Calculated properties

Br1 La1 O2 Sn1 (Fmm2) by PBEsol → unit cell volume 1150 Å³, number of formula units Z 12, volume per atom 19.17 Å³
CuBr2 (cupric bromide) (Pa-3) by r²SCAN (remark: doubtful) → unit cell volume (Z = 4) 262.3 Å³, volume per atom 21.86 Å³
CaCo2Ge2 (I4/mmm) by SOGGA → unit cell volume (10 atoms) 155.1 Å³
Cu3 Ni1 Se3 Te1 (R3m) by PBEsol → unit cell volume (hexagonal axes, 24 atoms) 474.6 Å³, volume per atom 19.77 Å³
Ge2 Ir1 Y2 (C2/m) by r²SCAN → unit cell volume 414.6 Å³, number of formula units Z 4
Pd5 Te2 V1 (I4/mmm) by PBEsol → unit cell volume 289.9 Å³, number of atoms in the cell 16
Li1 V3 (Cmmm) by HSE12s → unit cell volume 109.4 Å³, number of formula units Z 2, volume per atom 13.68 Å³
Hf3VCN3 (I4mm) by PET-OMat-S (machine-learned potential) (remark: not the ground state) → unit cell volume (Z = 2) 182.1 Å³